Simulation summary

Calculations on a-AsSbS (atomic ratio As:Sb:S = 29:35:36) with r²SCAN+rVV10 (remark: a learned potential made the glass; this method failed its lab check; its conductivities tend to be low) yield a κAF at 600 K of 0.170 W/mK.

Calculations on gadolinium aluminate perovskite (temperature: 300, grain: 20) with r²SCAN (remark: without scattering by spins) yield a largest eigenvalue of κ_lat (r2SCAN, phonon BTE, T = 300 K) of 11.03 W/mK, a directionally averaged lattice thermal conductivity κl at 300 K for a monoisotopic composition (Peierls–Boltzmann equation, r2SCAN) of 10.00 W/mK, an aa component of the lattice thermal conductivity tensor at 300 K (BTE with r2SCAN force constants) of 8.69 W/mK, a lattice thermal cond. κ_latt ∥ b (T = 300 K, r2SCAN, Boltzmann eq.) of 10.02 W/mK and a c-axis lattice thermal conductivity at 300 K from the Boltzmann transport equation with r2SCAN of 11.03 W/mK.

Calculations on BeO (beryllium oxide) (P6_3/m, No. 176) with r²SCAN yield a pressure coefficient of the highest-frequency mode of 6.8 cm-1/GPa, a Grüneisen constant of the highest-frequency vibration of 1.15, a minimum mode Grüneisen parameter for frequencies at or above 50 cm-1 of -0.55 and a B of 180 GPa. In experiments on BeO (P63mc), the bulk modulus is 224 GPa (room temperature or extrapolated to static limit).

With r²SCAN, we obtain for the H interstitial in Cu3Au-type MnNi3 a H binding energy (one added atom) of 0.05 eV and a relaxation volume of one H interstitial of 2.3 Å^3.

With r²SCAN, we obtain for the neutral Ta vacancy in TaFeGe (Pnma, No. 62) (Ta-rich regime) a formation energy without structural relaxation of 2.19 eV and a change in total magnetic moment of 0.1 Bohr magnetons.

With r²SCAN+rVV10 with HSE06 band edges, we obtain for a S self-interstitial in Ba2TiS4 (P2_1/m, No. 11) an emission linewidth at 300 K for hole capture by the -2 charge state of 0.50 eV.

Calculations on the BaOs–hafnium oxide interface with r²SCAN (remark: a learned potential made the glass; this method failed a lab check: effective work function on HfO₂) yield an effective work function (EWF) of 3.364 eV.

With r²SCAN, we obtain for Ta3Nb2Fe2 (I4/mmm, No. 139) a magnetic moment per atom of 0.00 μ_B/atom.

Calculations on a (110)-oriented Pd5Ag2 surface (C2/c, No. 15) (9.0-Å-thick slab) with r²SCAN+rVV10 yield a workfunction of 4.74 eV.

Calculations on ZnInAl3As4Se (R3m) (temperature: 300) with r²SCAN yield a largest eigenvalue of κ_lat (r2SCAN, phonon BTE, T = 300 K) of 19.01 W/mK, a directionally averaged lattice thermal conductivity κl at 300 K for a monoisotopic composition (Peierls–Boltzmann equation, r2SCAN) of 15.62 W/mK, a 4ph scattering rate Γ_4ph normalised by the total rate for heat-carrying modes at 300 K (BTE with r2SCAN force constants) of 13.4 %, a κ-weighted median phonon MFP (r2SCAN, BTE, 300 K) of 89.9 nm, an aa component of the lattice thermal conductivity tensor at 300 K (BTE with r2SCAN force constants) of 19.01 W/mK and a lattice thermal cond. κ_latt ∥ b (T = 300 K, r2SCAN, Boltzmann eq.) of 19.01 W/mK.

With r²SCAN+rVV10, we obtain for I41md NbAs(001) on Fm-3m Au(111) a closest atomic contact across the interface of 2.73 Å.

Calculations on Ba7Bi4O (C2/m, No. 12) with HSE06 with spin–orbit coupling yield a ratio of electrical conductivity to relaxation time at 600 K without doping of 0.00018 ×10¹⁸ per Ω m s and a ratio of electrical conductivity to relaxation time at 900 K without doping of 0.0098 ×10¹⁸ per Ω m s.

With r²SCAN+rVV10, we obtain for Ba2HgBiP (P2_1/m, No. 11) a volume per atom of 36.1 Å3/atom.

Calculations on KMgCl3 (potassium magnesium chloride) (P4/mbm, No. 127) with r²SCAN with spin–orbit coupling yield a SOC-corrected r2SCAN band gap of 5.44 eV.

Calculations on Ti2VO5 (C2/c, No. 15) with r²SCAN+U yield a phonon cut-off frequency ν_max of 788 cm-1, a frequency of the uppermost LO branch as q → 0 of 777 cm-1, a DOS-weighted average phonon frequency ωav of 380 cm-1, a Debye characteristic temperature from the first moment of the phonon spectrum of 728 K, a width of the largest phonon bandgap of 0 cm-1 and a zero-point energy of 70.6 meV per atom.

With r²SCAN, we obtain for HfZr2C2 (C2/c, No. 15) a density of states at the Fermi level with spin-orbit coupling of 0.45 per eV per atom and a cohesive energy with SOC of 7.33 eV atom⁻¹.